Calculated properties

Q: What does PBE give for rhombohedral Rh2 Sm3 (space group R-3) (remark: 4f moments left out)?
A: The magnetic moment per formula unit is 0.00 μB.

Task: estimate the PBEsol result for monoclinic As1 Cs2 In2 Sb2 (space group P21/c).
Answer: net magnetic moment 0.00 μB per formula unit

Task: estimate the PBE result for hexagonal Na2 Pt1 (space group P6/mmm).
Answer: total magnetic moment 0.00 μB/formula unit

Q: What does HSE06 give for monoclinic Ga2 Lu4 O9 (space group P21/c)?
A: The total magnetic moment per formula unit is 0.00 μB.

Q: What does r2SCAN+rVV10 give for monoclinic Fe3 Se5 Ta1 (space group C2) (remark: the magnetic order is undecided)?
A: The net moment is 3.77 μB/formula unit.

Q: What does r2SCAN+rVV10 give for tetragonal CsICl2 (cesium dichloroiodide) (space group P4/mmm)?
A: The total magnetic moment per formula unit is 0.00 μB.

Q: What does r²SCAN give for Gd2Zr2O7 (space group C2/m)?
A: The magnetic moment is 0.00 μB/formula unit.

Q: What does r²SCAN give for cubic F1 N1 Si1 (space group P213)?
A: The total magnetic moment per formula unit is 0.00 μB.

Task: estimate the HSE06 result for tetragonal Y2O2Te (yttrium oxytelluride) (space group I4/mmm).
Answer: total spin moment 0.00 μB/formula unit

Task: estimate the PBEsol result for ZrCo2P2 (space group I4/mmm) (remark: other calculations of this phase find no net moment).
Answer: total magnetic moment 0.96 μB per formula unit

Q: What does r2SCAN+rVV10 give for Tl2MoO4 (space group P-1)?
A: The magnetic moment is 0.00 μB/formula unit.

Task: estimate the HSE06 result for tetragonal Al7 Mn4 Te16 Y1 (space group P-4).
Answer: net magnetic moment 0.00 μB per formula unit

Task: estimate the r²SCAN result for monoclinic Al6 Ga4 Hf1 O20 Pb3 (space group C2/m).
Answer: M_tot 0.00 μB per formula unit

Task: estimate the r²SCAN result for tetragonal B1 V2 (space group I4/mcm).
Answer: net magnetic moment 0.00 μB/formula unit

Q: What does revPBE give for monoclinic Co1 F4 Li1 (space group P21/c)?
A: The net magnetic moment is 0.00 μB/formula unit.

Q: What does r2SCAN+U give for tetragonal Ca1 Mg7 Ni16 O32 (space group I-42m)?
A: The magnetic moment is 16.00 μB/formula unit.

Task: estimate the r2SCAN+U result for monoclinic Ca1 O5 Si1 V1 (space group Cc).
Answer: total spin moment 0.00 μB/formula unit

Q: What does r²SCAN give for rhombohedral B6 La5 Mn2 (space group R-3m)?
A: The net moment is 0.00 μB/formula unit.

Task: estimate the r²SCAN result for orthorhombic Mn1 Nb3 (space group Immm).
Answer: magnetic moment per formula unit 0.00 μB

Task: estimate the r²SCAN result for tetragonal Ca1 Ge2 Na5 Rh2 (space group P4mm).
Answer: magnetic moment 0.00 μB per formula unit

Task: estimate the r²SCAN result for orthorhombic Hf3 Ni2 Sc1 (space group Fmm2).
Answer: magnetic moment per formula unit 0.00 μB

Q: What does r2SCAN+rVV10 give for CsNaSe2 (space group P63/mmc)?
A: The total magnetic moment is 0.00 μB per formula unit.

Q: What does r²SCAN give for ZrNb2Co9 (space group R-3m)?
A: The total magnetic moment per formula unit is 13.65 μB.

Task: estimate the vdW-DF result for MnTe (space group P63/mmc).
Answer: net magnetic moment 0.00 μB per formula unit

Q: What does r²SCAN give for orthorhombic Cr1 Cu1 Se4 Ti1 (space group Imma)?
A: The total spin moment per formula unit is 0.00 μB.

Task: estimate the r2SCAN+rVV10 result for tetragonal NbOCl3 (niobium oxytrichloride) (space group P-421m).
Answer: total magnetic moment per formula unit 0.00 μB

Task: estimate the r²SCAN result for hexagonal Al1 Ga1 Sr1 (space group P-6m2).
Answer: magnetic moment 0.00 μB per formula unit

Task: estimate the PBEsol result for tetragonal O10 Sr4 V3 (space group I4/mmm) (remark: not the ground state).
Answer: magnetic moment 0.63 μB/formula unit

Q: What does r2SCAN+rVV10 give for Sn2(PO4)Cl (space group Ama2)?
A: The total magnetic moment is 0.00 μB/formula unit.

Task: estimate the OFR2 result for monoclinic Au6 Co1 In2 (space group C2/m) (remark: another spin order may be lower).
Answer: net magnetic moment 1.82 μB/formula unit

Task: estimate the HSE12s result for monoclinic Co3 Fe8 Ni1 (space group C2/m) (remark: another spin order may be lower).
Answer: magnetic moment per formula unit 33.11 μB

Task: estimate the r²SCAN result for TaRe (space group Pm-3m).
Answer: magnetic moment 0.00 μB per formula unit